DFT results

DD-r²SCANH gives ordered Cs0.5Rb0.5AgTe (space group P-3m1) (constrained to the CsKAg2Te2 lattice) a calculated smallest direct gap of 1.473 eV.
r2SCAN meta-GGA gives Sc3Ag2Zn intermetallic (space group P4/mmm) an elastic constant (C11) of 117 GPa, an elastic constant (C12) of 70.4 GPa, an elastic constant (C13) of 72.4 GPa, an elastic constant (C33) of 115 GPa, an elastic constant (C44) of 56.4 GPa and an elastic constant (C66) of 55.6 GPa.
r2SCAN meta-GGA gives the palladium chromium oxide Pd3CrO6 (space group Cmmm) a log moment slope with log volume of 0.59 and a hydrostatic bulk modulus of 197 GPa.
HSE06 hybrid DFT predicts that Sr3WO5Cl2 (space group Cmcm) has a calculated band gap of 5.1 eV.
r²SCAN+SOC gives the yttrium iron silicide YFe4Si6 (space group I-42m) an orbital moments (spins along [110], Fe) of 0.020 μB and an orbital moments (spins along [1 −1 0], Fe) of 0.021 μB.
r2SCAN meta-GGA predicts that Fe3Al2Ge3 (space group P-1) has a log moment slope with log volume of 4.68 and a hydrostatic bulk modulus of 105 GPa.
r²SCAN+rVV10 predicts that a film of platinum (100) on cobalt(II,III) oxide (100) has a shortest distance across of 1.96 Å and an interface dipole of 0.19 eV.
r2SCAN meta-GGA predicts that the platinum zinc germanide Pt7ZnGe2 (space group I4/mmm) has a quadrupole coupling size (Ge) of 3.37 MHz and a highest NQR line (Ge) of 0.562 MHz.
r²SCAN+U predicts that BaNiAtO6 (space group C2) (at T = 600 K) has a lattice thermal conductivity (a) of 2.6 W/(m K), a lattice thermal conductivity (b) of 2.4 W/(m K) and a lattice thermal conductivity (c) of 1.6 W/(m K).
r2SCAN meta-GGA gives rhombohedral BaTiO3 (space group R3m) a highest polar longitudinal frequency of 708 cm-1.
r2SCAN meta-GGA gives ZnGaPS (space group R3m) (at T = 300 K) a frequency below which heat is carried in 100 nm grains (50%) of 82 cm-1 and a frequency below which heat is carried in 100 nm grains (90%) of 145 cm-1.
r²SCAN+rVV10 gives TaMo2 intermetallic (space group I4/mmm) a density of states within about 0.4 eV of the Fermi level of 0.440 states/eV per atom.
r2SCAN meta-GGA gives Co2TiIn intermetallic (space group P4/mmm) a formation energy of -0.2 eV per atom.
r2SCAN meta-GGA gives a neutral missing Mg atom (8-fold site) in Mg3ZrCu4 intermetallic (space group R-3m) (32-atom host supercell) a density of states within about 0.4 eV of the Fermi level of 0.461 states/eV per atom.
HSE06 hybrid DFT predicts that MgSb4O8 (space group P-1) has a calculated band gap of 2.8 eV.
r²SCAN+U shifted to the HSE06 gap gives the cerium americium zirconium oxide Ce3AmZr4O14 (space group R-3m) a calculated onset above band gap of 0.02 eV, an onset of direct absorption at 10 per μm of 2.57 eV, a direct absorption at 589 nm of 0.00 per μm and an efficiency of an ideal solar cell 0.5 μm thick by direct absorption of 5.6 %.
r2SCAN meta-GGA predicts that CrIr2Pd (space group R-3m) has a mean interband ε2 from 800 to 2500 nm of 65.
HSE06 hybrid DFT predicts that K3RuO4F (space group I4/mcm) has a calculated least direct gap of 2.73 eV.
r2SCAN meta-GGA gives Mg14MnAl intermetallic (space group Amm2) a site moments (Mn) of 4.22 μB and a site moments (Al) of -0.05 μB.
PET-OMat-S (machine-learned potential) gives Mn2Co5Pt (space group P4mm) a shear modulus (Hill average) of 66.91 GPa, a Young's modulus (Hill average) of 176.6 GPa, an elastic constant C11 of 225.2 GPa, an elastic constant C12 of 106.9 GPa, an elastic constant C13 of 151.7 GPa and an elastic constant C33 of 199.0 GPa.
r2SCAN meta-GGA gives Ni4Cu20Be22PbSn (space group P4mm) a volume of 10 Å³ per atom.
PBEsol+SOC predicts that MnCN2 (space group P-6m2) has a net magnetic moment of 0.0 μB per atom.
DFT (PBEsol) gives Ru3Ni2 intermetallic (space group R-3m) a density of states within about 0.2 eV of the Fermi level of 1.390 states/eV per atom, a spin polarisation near the Fermi level of -22.82 % and a largest spin moment on one atom of 0.364 μB.
HSE06 hybrid DFT gives TiCoSi (space group P31m) a density of states within about 0.4 eV of the Fermi level of 0.333 states/eV per atom.
r²SCAN+rVV10 gives the rock salt-type lithium chloride (001)/vanadium (110) interface (remark: this method failed a lab check: a work of adhesion's change between two substrates) a work of separation of 0.44 J/m², a work of adhesion (at most twice the metal's surface energy) of 0.44 J/m² and a contact angle of 148 degrees.
DFT (PBEsol) gives AgCuCdSnSe4 (space group I-4) a lowest optical phonon at the zone centre (negative if imaginary) of 34.03 cm⁻¹.
HSE12 gives C4H6N2S3 (space group P21/c) a mean electron effective mass of 2.76 electron masses.
r2SCAN meta-GGA gives Ta2Nb2Rh intermetallic (space group I4/mmm) a formation energy of -0.3 eV per atom.
HSE06+SOC predicts that electrons in Bi2O2(SeO4) (space group Ccce) has a highest power factor over relaxation time (300 K) of 3.4 ×10¹⁰ W/(m K² s), a highest power factor over relaxation time (600 K) of 9.4 ×10¹⁰ W/(m K² s) and a highest power factor over relaxation time (900 K) of 16 ×10¹⁰ W/(m K² s).
HSE06 hybrid DFT gives the (10-10) surface of Sc4Au3Sn (space group R-3m) (4.2 Å film) a work function of 3.5 eV.
r²SCAN+rVV10 with HSE06 band edges predicts that an In antisite on the Se site in magnesium indium selenide Mg2In2Se5 (space group P-3m1) (Wyckoff position 2d (1/3, 2/3, 0.4)) (remark: further charges may be stable) has a unpaired electrons (charge +1) of 0.00, a unpaired electrons (charge 0) of 1 and a unpaired electrons (charge -1) of 0.00.
r²SCAN+rVV10 predicts that Ca(HSeO4)2·H2O (space group P21/c) has a bulk over shear modulus of 1.62, a longitudinal sound speed of 4.58 km/s, a transverse sound speed of 2.66 km/s, a mean sound speed of 2.96 km/s, a Debye temperature of 398 K and a minimum lattice thermal conductivity of 1.1 W/(m K).